Q: What does optB88-vdW give for ZrAuGa (space group P63/mmc)?
A: The average DOS within approximately ±0.2 eV of the Fermi level is 0.744 states/eV per atom.

Task: estimate the r2SCAN-L result for Cu2ZnSi2 (space group C2/m) (-2% biaxial strain in the (001) plane).
Answer: average DOS within approximately ±0.2 eV of the Fermi level 0.275 states/eV per atom

Q: What does DFT (r2SCAN) give for a (100) slab of BaAg2In2 (space group P4/nmm) (t_film = 4.8 Å)?
A: The average DOS within approximately ±0.2 eV of the Fermi level is 0.609 states/eV per atom.

Q: What does DFT (r2SCAN) give for MgAuZn2Se4 (space group I-42m)?
A: The average DOS within approximately ±0.2 eV of the Fermi level is 0.600 states/eV per atom.